According to Meep, on r²SCAN, Sc4SiTe3 (space group P2/c) (gap: HSE06) has a best focus (BF) difference between two pitches on the photomask of 5.8 nm and a photomask dense-line image contrast of 96.5 %.